DFT results

r2SCAN meta-GGA predicts that Sr3Ca12Zn [No. 123] has a volume of the unit cell (Z = 1) of 682.2 Å³ and a volume per atom of 42.64 Å³.
SevenNet-l3i5 (machine-learned potential) predicts that PtCdPb [No. 129] has a volume of the conventional unit cell of 148.6 Å³, a number of formula units Z of 2 and a volume per atom of 24.77 Å³.
r2SCAN+rVV10 predicts that Rb2PtSe2 [No. 71] has a unit cell volume (10 atoms) of 287.0 Å³.
HSE06 hybrid DFT gives Sc2InAlN4 [No. 99] a cell volume V of 88.14 Å³, a number of formula units Z of 1 and a volume per atom of 11.02 Å³.
DFT (PBEsol) gives CoIrAl2 [No. 225] a unit-cell volume of 198.7 Å³, a number of formula units Z of 4 and a volume per atom of 12.42 Å³.
rev-vdW-DF2 gives As2SbTe3 [No. 164] a unit cell volume of 343.7 Å³ and a number of formula units Z of 2.
DFT (PBEsol) gives ZrPt5Ag2 [No. 139] a unit cell volume (16 atoms) of 254.3 Å³.
r2SCAN meta-GGA predicts that HfZrSi [Fmmm] has a unit-cell volume (Z = 8) of 454.8 Å³.